Computed values

[r2SCAN meta-GGA] Nb₃P₄S₃ (Im3̄m): unit cell volume (40 atoms) = 660.4 Å³, volume per atom = 16.51 Å³
[DFT (PBEsol)] ZrGeC2 (P3m1): unit cell volume (Z = 1) = 56.37 Å³, volume per atom = 14.09 Å³
[PW91] ScGaAl2N4 (Pm): unit cell volume = 95.61 Å³, number of formula units Z = 1
[EAM (force field)] TiPt4Al (Cmmm) (remark: doubtful: it relaxed to a cell whose proportions differ from the given one's by over 8%): unit cell volume = 185.4 Å³, number of formula units Z = 2
[DFT (PBE)] Mn₅Ga₂C₃ (R3m): unit cell volume (hexagonal axes) = 320.1 Å³, number of formula units Z = 3, volume per atom = 10.67 Å³
[MS2] cubic BaF₂ (Fm3̄m): unit cell volume = 236.8 Å³, number of atoms in the cell = 12
[r2SCAN meta-GGA] CaZn2Ge2 (I4/mmm): unit cell volume (Z = 2) = 191.5 Å³
[DFT (PBE)] PtAgCu2 (P4/mmm): unit cell volume (Z = 1) = 57.01 Å³, volume per atom = 14.25 Å³
[PET-OMat-S (machine-learned potential)] Li₉NSe₃ (Pm3̄m): unit cell volume (13 atoms) = 187.4 Å³
[SevenNet-l3i5 (machine-learned potential)] RhAg₂Cu₂Al₅ (Cm): unit cell volume (Z = 2) = 317.9 Å³
[HSE06 hybrid DFT] CaAg₄Zn₂ (I4/mmm): unit cell volume (Z = 2) = 265.8 Å³
[GFN1-xTB (tight binding)] NbMoS₂Se₂ (P3m1): unit cell volume = 105.8 Å³, number of atoms in the cell = 6
[r2SCAN meta-GGA] CaAl2Si2 (P-3m1): unit cell volume (5 atoms) = 105.0 Å³
[r2SCAN+rVV10] FeTe2 (Pa-3): unit cell volume (Z = 4) = 283.7 Å³
[r2SCAN meta-GGA] ZnCdSe₂ (Cmmm): unit cell volume (16 atoms) = 432.2 Å³
[PET-OMat-S (machine-learned potential)] VZr₃Ti₂N₆ (P3̄m1): unit cell volume = 129.3 Å³, number of atoms in the cell = 12